trigonal Sn2CuNi (#164) by HISS → DOS near E_F (about ±0.4 eV) 0.291 states/eV per atom
NbMo2CrN4 (P3m1), Ta substituting for Nb, 1 in 4 by GAM → DOS near E_F (about ±0.4 eV) 0.558 states/eV per atom
Ti6NiAl2 (P-62m), neutral Ti vacancy (14-fold site), 27-atom cell by r2SCAN → DOS near E_F (about ±0.4 eV) 1.075 states/eV per atom
tetragonal GaBa (#139), neutral Ga vacancy, 64-atom cell by PBEsol → DOS near E_F (about ±0.4 eV) 0.704 states/eV per atom
hexagonal NbW2TiSe8 (#187) by GFN1-xTB (tight binding) → DOS near E_F (about ±0.4 eV) 0.595 states/eV per atom
Sr3PtIn3Sn2 (P31m), neutral Sn-on-In antisite, 27-atom cell by r2SCAN-L → DOS near E_F (about ±0.4 eV) 0.361 states/eV per atom
monoclinic NiCo3 (#12) by LDA → DOS near E_F (about ±0.4 eV) 1.280 states/eV per atom, electron spin polarization in an energy window around E_F -46.86 %, max. atomic spin moment m_s 1.597 μB
monoclinic ordered ZrV3Si0.5Ge1.5 (#5) by PBEsol → DOS near E_F (about ±0.4 eV) 0.914 states/eV per atom, electron spin polarization in an energy window around E_F 5.24 %, max. atomic spin moment m_s 0.333 μB